Simulation summary

crystal	space group	case	method	result
AgZn2AlO4	I-42m	-	r2SCAN	E_f -1.82 eV/atom
C9H15NO4	P-1	-	r²SCAN+rVV10	electron DOS effective mass 13 m0; effective density of states for electrons at room temperature 1.2e+21 cm^-3; gap to the next-higher conduction band 0.01 eV; effective mass of holes 15 m0; hole DOS mass mdh 12 m0; effective valence band density of states (300 K) 1e+21 cm^-3
CaPd4Si2	P42/mnm	-	r2SCAN	crystallographic density Dx 7.58 g/cc; energy above the lowest-energy combination of other phases 21 meV atom⁻¹; crystal binding energy relative to isolated atoms 4.74 eV/atom; D(EF) 0.51 per eV per atom
AsPSe3	P2_1/c	-	r²SCAN+D4	V/N 26.1 Å³ per atom
BaYAuTe2S	Cmcm	-	r²SCAN+rVV10 shifted to the HSE06 gap	long-wavelength refractive index 2.86; high-frequency dielectric constant ε∞ 8.20; n(589 nm) 3.32; long-wavelength refractive-index anisotropy 0.047; optical birefringence at 589 nm 0.228; lowest photon energy with direct absorption coefficient α_dir ≥ 1 μm⁻¹ 2.05 eV
MgAg2SnTe4	I-4	+1.2% uniaxial strain along [100]	MACE-MPA-0 (machine-learned potential)	lowest optical phonon frequency at Γ (imaginary shown as negative) 30.91 cm^-1
C8H12B2N4O5	P2_12_12	-	r²SCAN+rVV10	CBM effective mass 4.00 m0
C10H16ClNO4	P2_1/m	-	r²SCAN+rVV10	CBM effective mass 2.80 m0